Computed values

orthorhombic SiS2 / DFT-HSE06 / calculated band-gap energy: 3.9 eV
monoclinic CsCeSnSe3 [P2_1/m] / DFT-HSE06 / calculated band-gap energy: 1.6 eV
K2ZnH4 [Pnma] / DFT-HSE06 / calculated band-gap energy: 5.3 eV
monoclinic Li2CuO2F [C2/m] / DFT-r2SCAN / calculated band-gap energy: 0.9 eV
monoclinic K2Li2SnSe4 [C2/m] / r2SCAN+D3(BJ)-ATM / calculated band-gap energy: 0.7 eV
Sr3La4Se8 [C2/m] / r2SCAN+rVV10 / calculated band-gap energy: 0.0 eV
monoclinic CdPb2HgSTe3 [Pm] / DFT-HSE06 / calculated band-gap energy: 1.3 eV
NiPt2Zn [P4/mmm] / PBEsol+DMFT / calculated band-gap energy: 0.0 eV
rhombohedral KNaHg2Br6 [R-3] / DFT-HSE06 / calculated band-gap energy: 3.6 eV
monoclinic CoGa2TeO6 [C2/c] / DFT-HSE06 / calculated band-gap energy: 4.0 eV
rhombohedral Ag6PbF12 [R-3] / DFT-HSE06 / calculated band-gap energy: 0.0 eV
orthorhombic TaW3Mo4 [Pmmm], ε_biax = -1.5% in the (100) plane / rev-vdW-DF2 / calculated band-gap energy: 0.0 eV